DFT results

Within r²SCAN and r²SCAN+rVV10, hexagonal ordered MoSe0.5S1.5 [No. 187] (remark: signs depend on the cell's orientation) is found to have an electronic contribution to the electro-optic coefficient r22 of -0.06 pm/V.
langasite-type Al3Ca3NbO14Si2 was studied in r²SCAN (remark: signs depend on the cell's orientation), where its electronic contribution to the electro-optic coefficient r11 equals 0.34 pm/V and its electronic contribution to the electro-optic coefficient r41 equals 0.00 pm/V.
Within r²SCAN, monoclinic Hf3N2O3 [No. 8] (remark: signs depend on the cell's orientation) is found to have an electronic contribution to the electro-optic coefficient r23 of 0.36 pm/V, an electronic contribution to the electro-optic coefficient r53 of -0.67 pm/V, an electronic contribution to the electro-optic coefficient r11 of 0.42 pm/V, an electronic contribution to the electro-optic coefficient r31 of -0.65 pm/V, an electronic contribution to the electro-optic coefficient r42 of 0.38 pm/V and an electronic contribution to the electro-optic coefficient r62 of 0.41 pm/V.
SrMg2V2O8 [I41cd] was studied in r²SCAN (remark: signs depend on the cell's orientation), where its electronic contribution to the electro-optic coefficient r33 equals 0.16 pm/V, its electronic contribution to the electro-optic coefficient r13 equals 0.05 pm/V and its electronic contribution to the electro-optic coefficient r51 equals 0.06 pm/V.
Within r²SCAN and r²SCAN+rVV10, defect chalcopyrite In2Se4Zn (remark: signs depend on the cell's orientation) is found to have an electronic contribution to the electro-optic coefficient r63 of 3.33 pm/V, an electronic contribution to the electro-optic coefficient r41 of 3.35 pm/V, an electronic contribution to the electro-optic coefficient r51 of 0.02 pm/V and an electronic contribution to the electro-optic coefficient r13 of 0.02 pm/V.
monoclinic P2PdS6 [No. 5] was studied in r²SCAN and r²SCAN+rVV10 (remark: signs depend on the cell's orientation), where its electronic contribution to the electro-optic coefficient r61 equals -4.48 pm/V, its electronic contribution to the electro-optic coefficient r12 equals -4.56 pm/V, its electronic contribution to the electro-optic coefficient r22 equals 3.91 pm/V, its electronic contribution to the electro-optic coefficient r32 equals -1.95 pm/V, its electronic contribution to the electro-optic coefficient r43 equals -0.89 pm/V and its electronic contribution to the electro-optic coefficient r52 equals -0.21 pm/V.
Within r²SCAN and r²SCAN+rVV10, ZnGaAlTe2Se2 [P1] (remark: signs depend on the cell's orientation) is found to have an electronic contribution to the electro-optic coefficient r63 of 3.39 pm/V, an electronic contribution to the electro-optic coefficient r52 of 3.30 pm/V, an electronic contribution to the electro-optic coefficient r41 of 3.22 pm/V, an electronic contribution to the electro-optic coefficient r11 of 0.44 pm/V, an electronic contribution to the electro-optic coefficient r43 of 0.57 pm/V and an electronic contribution to the electro-optic coefficient r22 of 0.53 pm/V.
Within r²SCAN, GaAlN2 [Pmc21] (remark: signs depend on the cell's orientation) is found to have an electronic contribution to the electro-optic coefficient r33 of 0.01 pm/V, an electronic contribution to the electro-optic coefficient r13 of 0.14 pm/V, an electronic contribution to the electro-optic coefficient r23 of 0.21 pm/V, an electronic contribution to the electro-optic coefficient r51 of 0.14 pm/V and an electronic contribution to the electro-optic coefficient r42 of 0.20 pm/V.
Within r²SCAN, CdBe2Se3 [Fdd2] (remark: signs depend on the cell's orientation) is found to have an electronic contribution to the electro-optic coefficient r13 of 1.14 pm/V, an electronic contribution to the electro-optic coefficient r23 of -1.18 pm/V, an electronic contribution to the electro-optic coefficient r42 of -1.22 pm/V, an electronic contribution to the electro-optic coefficient r51 of 1.19 pm/V and an electronic contribution to the electro-optic coefficient r33 of -0.06 pm/V.
Within r²SCAN and r²SCAN+rVV10, orthorhombic ordered SnSe0.5S0.5 [No. 26] (remark: signs depend on the cell's orientation) is found to have an electronic contribution to the electro-optic coefficient r33 of -0.36 pm/V, an electronic contribution to the electro-optic coefficient r23 of 0.05 pm/V, an electronic contribution to the electro-optic coefficient r13 of 0.18 pm/V, an electronic contribution to the electro-optic coefficient r51 of 0.19 pm/V and an electronic contribution to the electro-optic coefficient r42 of 0.04 pm/V.
monoclinic HfO7Si2Sn [No. 5] was studied in r²SCAN (remark: signs depend on the cell's orientation), where its electronic contribution to the electro-optic coefficient r41 equals 0.31 pm/V, its electronic contribution to the electro-optic coefficient r61 equals 0.10 pm/V, its electronic contribution to the electro-optic coefficient r22 equals -1.05 pm/V, its electronic contribution to the electro-optic coefficient r43 equals -0.30 pm/V, its electronic contribution to the electro-optic coefficient r32 equals -0.33 pm/V and its electronic contribution to the electro-optic coefficient r12 equals 0.09 pm/V.
Within r²SCAN and r²SCAN+rVV10, K2Hg3Ge2S8 [C2] (remark: signs depend on the cell's orientation) is found to have an electronic contribution to the electro-optic coefficient r61 of 2.08 pm/V, an electronic contribution to the electro-optic coefficient r12 of 1.68 pm/V, an electronic contribution to the electro-optic coefficient r43 of -1.34 pm/V, an electronic contribution to the electro-optic coefficient r63 of 0.60 pm/V, an electronic contribution to the electro-optic coefficient r41 of 0.41 pm/V and an electronic contribution to the electro-optic coefficient r52 of 0.40 pm/V.
orthorhombic PSbSr2Zn [No. 36] was studied in r²SCAN and r²SCAN+rVV10 (remark: signs depend on the cell's orientation), where its electronic contribution to the electro-optic coefficient r51 equals -0.90 pm/V, its electronic contribution to the electro-optic coefficient r42 equals 0.55 pm/V, its electronic contribution to the electro-optic coefficient r13 equals -0.76 pm/V, its electronic contribution to the electro-optic coefficient r33 equals 0.58 pm/V and its electronic contribution to the electro-optic coefficient r23 equals 0.58 pm/V.
trigonal ordered Mg0.8Cd0.2S [No. 156] was studied in r²SCAN (remark: signs depend on the cell's orientation), where its electronic contribution to the electro-optic coefficient r33 equals 0.24 pm/V, its electronic contribution to the electro-optic coefficient r22 equals 0.35 pm/V, its electronic contribution to the electro-optic coefficient r13 equals -0.32 pm/V and its electronic contribution to the electro-optic coefficient r51 equals -0.31 pm/V.
orthorhombic F4Pd [No. 43] was studied in r²SCAN (remark: signs depend on the cell's orientation), where its electronic contribution to the electro-optic coefficient r51 equals 6.84 pm/V, its electronic contribution to the electro-optic coefficient r13 equals 5.02 pm/V, its electronic contribution to the electro-optic coefficient r42 equals 5.07 pm/V, its electronic contribution to the electro-optic coefficient r23 equals 3.69 pm/V and its electronic contribution to the electro-optic coefficient r33 equals -0.33 pm/V.
benitoite-type BaGe3O9Ti was studied in r²SCAN (remark: signs depend on the cell's orientation), where its electronic contribution to the electro-optic coefficient r22 equals -0.06 pm/V.
tetragonal Mg2Se4Si [No. 121] was studied in r²SCAN and r²SCAN+rVV10 (remark: signs depend on the cell's orientation), where its electronic contribution to the electro-optic coefficient r41 equals -1.51 pm/V and its electronic contribution to the electro-optic coefficient r63 equals -1.52 pm/V.
hexagonal AlLa3MgS7 [No. 173] was studied in r²SCAN (remark: signs depend on the cell's orientation), where its electronic contribution to the electro-optic coefficient r13 equals 0.02 pm/V, its electronic contribution to the electro-optic coefficient r33 equals 0.18 pm/V, its electronic contribution to the electro-optic coefficient r51 equals 0.02 pm/V and its electronic contribution to the electro-optic coefficient r41 equals 0.00 pm/V.
Within r²SCAN, orthorhombic BeF4H4LiN [No. 33] (remark: signs depend on the cell's orientation) is found to have an electronic contribution to the electro-optic coefficient r42 of -0.01 pm/V, an electronic contribution to the electro-optic coefficient r23 of -0.01 pm/V, an electronic contribution to the electro-optic coefficient r13 of -0.08 pm/V, an electronic contribution to the electro-optic coefficient r33 of -0.10 pm/V and an electronic contribution to the electro-optic coefficient r51 of -0.08 pm/V.
orthorhombic BiInS3 [No. 40] was studied in r²SCAN and r²SCAN+rVV10 (remark: signs depend on the cell's orientation), where its electronic contribution to the electro-optic coefficient r33 equals 0.88 pm/V, its electronic contribution to the electro-optic coefficient r51 equals 0.06 pm/V, its electronic contribution to the electro-optic coefficient r13 equals 0.06 pm/V, its electronic contribution to the electro-optic coefficient r23 equals 0.46 pm/V and its electronic contribution to the electro-optic coefficient r42 equals 0.35 pm/V.
rhombohedral BiSe3Y [No. 160] was studied in r²SCAN and r²SCAN+rVV10 (remark: signs depend on the cell's orientation), where its electronic contribution to the electro-optic coefficient r33 equals 6.38 pm/V, its electronic contribution to the electro-optic coefficient r22 equals -3.12 pm/V, its electronic contribution to the electro-optic coefficient r51 equals -2.63 pm/V and its electronic contribution to the electro-optic coefficient r13 equals -1.80 pm/V.
Within r²SCAN and r²SCAN+rVV10, triclinic Au2BaSSe3Sn [No. 1] (remark: signs depend on the cell's orientation) is found to have an electronic contribution to the electro-optic coefficient r11 of -2.47 pm/V, an electronic contribution to the electro-optic coefficient r13 of -1.32 pm/V, an electronic contribution to the electro-optic coefficient r22 of -1.82 pm/V, an electronic contribution to the electro-optic coefficient r43 of 1.02 pm/V, an electronic contribution to the electro-optic coefficient r32 of 1.03 pm/V and an electronic contribution to the electro-optic coefficient r31 of 0.61 pm/V.
Within r²SCAN and r²SCAN+rVV10, tetragonal Ba2BiOSbSr2 [No. 107] (remark: signs depend on the cell's orientation) is found to have an electronic contribution to the electro-optic coefficient r13 of -0.03 pm/V, an electronic contribution to the electro-optic coefficient r33 of -0.77 pm/V and an electronic contribution to the electro-optic coefficient r51 of -0.03 pm/V.